LDA run on TiMnRhGe [F-43m] finished: cell volume V (Z = 4) = 201.3 Å³, volume per atom = 12.58 Å³
BEEF-vdW run on SnSiS2Te2 [P21, #4] finished: cell volume V = 433.4 Å³, number of formula units Z = 2
rev-vdW-DF2 run on Y2CBr2 [R-3m, #166] finished: cell volume V (hexagonal axes, Z = 3) = 353.4 Å³
GGA-PBEsol run on B5CN4 [Pmma, #51] finished: cell volume V (Z = 2) = 120.2 Å³
r²SCAN run on MgMo3Se4 [P-1, #2] finished: cell volume V = 669.4 Å³, number of atoms in the cell = 32, volume per atom = 20.92 Å³
GGA-PBEsol run on Pd5Co2Sn [I4/mmm] finished: cell volume V (16 atoms) = 227.6 Å³, volume per atom = 14.22 Å³
r²SCAN run on Ba3SrGe2O6 [P-3m1] finished: cell volume V = 223.6 Å³, number of formula units Z = 1
PET-OMat-S (machine-learned potential) run on W6Fe7 μ phase finished: cell volume V (hexagonal axes, 39 atoms) = 505.7 Å³
r²SCAN run on MnGe53 [F-43m] finished: cell volume V (216 atoms) = 4944 Å³
r²SCAN run on LaCu2Ge2 [I4/mmm] finished: cell volume V (10 atoms) = 180.8 Å³, volume per atom = 18.08 Å³
r²SCAN run on Ti4Fe2Pd3Sn4 [P42/nmc, #137] finished: cell volume V (26 atoms) = 473.5 Å³
r2SCAN+rVV10 run on Ac3SnSe2 [C2/c, #15] finished: cell volume V = 823.0 Å³, number of formula units Z = 4
MACE-MPA-0+D3(BJ) (machine-learned potential) run on orthorhombic perovskite MgTiO3 finished: cell volume V = 198.3 Å³, number of atoms in the cell = 20, volume per atom = 9.915 Å³
r²SCAN run on Cs4Cd6S9 [P-1, #2] finished: cell volume V (38 atoms) = 1141 Å³
r²SCAN run on monoclinic double perovskite Sr2YbNbO6 finished: cell volume V = 276.6 Å³, number of formula units Z = 2, volume per atom = 13.83 Å³
r²SCAN run on Zr5Zn4Si4 [I4/m, #87] finished: cell volume V = 441.2 Å³, number of formula units Z = 2